DFT results

r2SCAN+rVV10 run on TcTiRa2O6 (Amm2) finished: largest atomic moment = 1.51 μB, magnetisation = 0.00 T, lead of parallel spins over the best other order = -330 meV per magnetic atom
r2SCAN+rVV10 run on cubic K2SiH6 (Fm-3m) finished: density = 1.64 g/cm³, energy above competing phases = -90 meV/atom, cohesive energy = 2.57 eV/atom
r2SCAN meta-GGA run on Rh8Fe (P-3m1) (remark: the magnetic order is undecided) finished: net moment = 0.38 μB/atom
GGA-PBEsol run on chalcopyrite GaCuSe2 (I-42d) finished: shear modulus (Hill average) = 30.73 GPa, Young's modulus (Hill average) = 80.51 GPa, elastic constant C11 = 96.44 GPa, elastic constant C12 = 57.97 GPa, elastic constant C13 = 57.88 GPa, elastic constant C33 = 95.62 GPa
r2SCAN meta-GGA run on Ca3Sc2Si3O12 (Ia-3d) finished: density = 3.52 g/cm³, energy above competing phases = -42 meV/atom, cohesive energy = 6.57 eV/atom
r2SCAN meta-GGA run on LaAgO2 (R-3m), temperature: 300 finished: share of the heat-carrying phonons' scattering that is by four-phonon collisions at 300 K by the Boltzmann equation in r2SCAN = 14 %, free path beyond which half of the heat is carried at 300 K by the Boltzmann equation in r2SCAN = 36.9 nm
GGA-PBEsol run on tetragonal PtS, at 4 GPa finished: lowest optical phonon at the zone centre (negative if imaginary) = 108.4 cm⁻¹
r2SCAN, of the electrons alone, at long wavelengths run on Bi2InS4Cl (C2/m) finished: birefringence = 0.264, refractive index = 3.014